{"compound": "Y₄C₇", "space_group": "#14", "method": "r2SCAN meta-GGA", "elastic modulus c11 [GPa]": 208, "elastic modulus c12 [GPa]": 62.1, "elastic modulus c13 [GPa]": 72.2, "elastic modulus c22 [GPa]": 202, "elastic modulus c23 [GPa]": 75.4, "elastic modulus c33 [GPa]": 237}
{"compound": "AuRh₄La₂Sb₃", "space_group": "#115", "method": "r2SCAN meta-GGA", "elastic modulus c11 [GPa]": 167, "elastic modulus c12 [GPa]": 83.1, "elastic modulus c13 [GPa]": 123, "elastic modulus c33 [GPa]": 169, "elastic modulus c44 [GPa]": 42.5, "elastic modulus c66 [GPa]": 20.2}
{"compound": "Au₂Y₂Si₃", "space_group": "#63", "method": "r2SCAN meta-GGA", "elastic modulus c44 [GPa]": 49.1, "elastic modulus c55 [GPa]": 65.7, "elastic modulus c66 [GPa]": 54.1}
{"compound": "Al₄AuSrGe₂", "space_group": "#166", "method": "r2SCAN meta-GGA", "elastic modulus c11 [GPa]": 148, "elastic modulus c12 [GPa]": 45.4, "elastic modulus c13 [GPa]": 39.1, "elastic modulus c33 [GPa]": 126, "elastic modulus c44 [GPa]": 43.1, "elastic modulus c14 [GPa]": 14.2}